DFT results

[PET-OMat-S (machine-learned potential)] LiCr2IO6 [R3, no. 146]: unit cell volume (hexagonal axes, Z = 3) = 339.6 Å³
[LDA] Ag3AlIn2Te6 [C2, no. 5]: unit cell volume (24 atoms) = 744.7 Å³, volume per atom = 31.03 Å³
[MACE-MPA-0 (machine-learned potential)] ordered Cu4Sn0.5Si0.5 [P4/m, no. 83]: unit-cell volume = 129.2 Å³, number of atoms in the cell = 10
[MACE-MPA-0+D3(BJ) (machine-learned potential)] BaMgN12 [F222]: unit cell volume (Z = 4) = 812.3 Å³, volume per atom = 14.51 Å³
[LDA] URh5Al2 [I4/mmm]: unit cell volume = 225.6 Å³, number of atoms in the cell = 16, volume per atom = 14.10 Å³
[r²SCAN] B2 NiGa [Pm-3m, no. 221]: volume of the conventional unit cell = 23.82 Å³, number of atoms in the cell = 2
[BLYP] ZnAl2SiO6 [R3, no. 146]: conventional cell volume (hexagonal axes) = 276.3 Å³, number of atoms in the cell = 30
[r²SCAN] ordered Ge0.5Si0.5O2 [Cmmm, no. 65]: cell volume V (12 atoms) = 102.3 Å³
[r2SCAN-L] UB12 [Fm-3m]: cell volume (Z = 4) = 413.2 Å³
[PBEsol] FePd3Ni4 [I4/mmm]: unit cell volume (16 atoms) = 195.1 Å³
[r²SCAN] Li3(NH2)2I [Cmc21, no. 36]: cell volume (80 atoms) = 1006 Å³, volume per atom = 12.58 Å³
[MACE-MPA-0 (machine-learned potential)] Mn2SnTiO6 [R3, no. 146]: volume of the unit cell (hexagonal axes, 30 atoms) = 357.2 Å³